evGW0 from r²SCAN gives monoclinic FO3TiY (space group C2/m) a lowest direct quasiparticle bandgap at the evGW₀ level of 6.47 eV.
evGW0 from r²SCAN gives Li2MgGeSe4 (space group I-4) a lowest direct quasiparticle bandgap at the evGW₀ level of 4.11 eV.
evGW0 from r²SCAN gives orthorhombic Cs2Te (space group Pnma) a lowest direct quasiparticle bandgap at the evGW₀ level of 3.66 eV. Measurements on it find a band gap of 3.3 eV.
evGW0 from r²SCAN gives InAlN2 (space group Pmc21) a lowest direct quasiparticle bandgap at the evGW₀ level of 2.94 eV. In the lab, Al0.5In0.5N (alloy, wurtzite, P63mc) shows an optical gap of 2.56 eV (film, sputtered on sapphire, degenerate n-type 10^20-10^21 cm-3, Burstein-Moss shifted).